Computed values

1. 3C-Ag: WC volume of the conventional unit cell (4 atoms) 67.49 Å³
2. ZnCl2 (space group Pna2_1): rev-vdW-DF2 cell volume 295.9 Å³, number of formula units Z 4
3. Hg(IO3)2 (space group P2_1/c): r2SCAN+rVV10 cell volume V (36 atoms) 546.5 Å³
4. Ba4Al2TaNbO12 (space group I4/mmm): MACE-MPA-0 (machine-learned potential) unit cell volume 536.1 Å³, number of formula units Z 2
5. NpAl3 (space group Pm-3m): DFT-r2SCAN unit-cell volume 77.68 Å³, number of atoms in the cell 4
6. Cs2K2ZnSb2 (space group R-3m): r2SCAN+rVV10 volume of the unit cell (hexagonal axes) 966.2 Å³, number of formula units Z 3, volume per atom 46.01 Å³
7. Ga3AlN2As2 (space group Fmm2): r2SCAN+D3(BJ) unit cell volume 513.2 Å³, number of formula units Z 4, volume per atom 16.04 Å³
8. LaIrAl6 (space group P4/mmm): DFT-r2SCAN conventional cell volume 154.9 Å³, number of atoms in the cell 8, volume per atom 19.37 Å³
9. Sn2HfGeSi2N8 (space group Pm): DFT (LDA) cell volume V 186.6 Å³, number of formula units Z 1
10. Pt2Ag4Zn (space group I4/mmm): DFT-r2SCAN unit cell volume 224.4 Å³, number of formula units Z 2, volume per atom 16.03 Å³
11. perovskite KCuF3 (space group I4/mcm): rVV10 unit-cell volume 272.0 Å³, number of formula units Z 4
12. Zr10MoW (space group P-1): DFT-r2SCAN cell volume V 262.3 Å³, number of formula units Z 1
13. Hf4CuNi3Ge8 (space group I-42m): DFT-PBEsol cell volume (32 atoms) 499.7 Å³
14. WSTe (space group P6_3mc): PBE+D3(BJ) volume of the conventional unit cell (6 atoms) 122.4 Å³
15. Sn3PbS4 (space group Pm-3m): PET-OMat-S (machine-learned potential) cell volume 204.4 Å³, number of formula units Z 1, volume per atom 25.55 Å³
16. ScPt5In2 (space group I4/mmm): DFT-r2SCAN unit cell volume 267.7 Å³, number of atoms in the cell 16
17. Hg2SSe (space group R3m): DFT-r2SCAN unit cell volume (hexagonal axes) 333.1 Å³, number of atoms in the cell 12
18. CdZrCu4 (space group F-43m): PET-OMat-S (machine-learned potential) unit cell volume 351.6 Å³, number of atoms in the cell 24
19. BaSi (space group Cmcm): DFT-PBE unit cell volume (Z = 4) 252.6 Å³, volume per atom 31.57 Å³
20. TaPd3 (space group P21/m): DFT-r2SCAN unit cell volume 243.2 Å³, number of formula units Z 4, volume per atom 15.20 Å³
21. hexagonal Mg3BN3: PET-OMat-S (machine-learned potential) unit-cell volume (14 atoms) 177.3 Å³
22. TaV6Ir (space group Pm-3): DFT-r2SCAN unit cell volume 112.6 Å³, number of atoms in the cell 8
23. CoCu6 (space group R-3m): MACE-MPA-0 (machine-learned potential) volume of the conventional unit cell (hexagonal axes, 21 atoms) 248.8 Å³, volume per atom 11.85 Å³
24. NaSr2AcSe4 (space group P2/m): DFT (LDA) cell volume 230.6 Å³, number of atoms in the cell 8